r2SCAN+rVV10 gives tetragonal Al2PbTe4 (space group No. 82) a net magnetisation of 0.00 μB per formula unit.
DFT (r2SCAN) gives NbNi4Pd (space group F-43m) a net magnetisation of 0.85 μB per formula unit.
DFT (r2SCAN) predicts that tetragonal HfBiLuO2 (space group No. 107) has a net magnetisation of 0.00 μB per formula unit.
DFT (r2SCAN) gives rhombohedral V2Nb2BaO11 (space group No. 166) a net magnetisation of 0.00 μB per formula unit.
DFT (r2SCAN) gives orthorhombic In4RhCoSr2 (space group No. 38) a net magnetisation of 1.29 μB per formula unit.
r2SCAN+rVV10 gives monoclinic SbAsTe3 (space group No. 12) a net magnetisation of 0.00 μB per formula unit.
DFT (r2SCAN) gives ThTaB4 (space group Cmmm) a net magnetisation of 0.00 μB per formula unit.
r2SCAN+rVV10 predicts that dehydroxylated pyrophyllite (Al2Si4O11) has a net magnetisation of 0.00 μB per formula unit.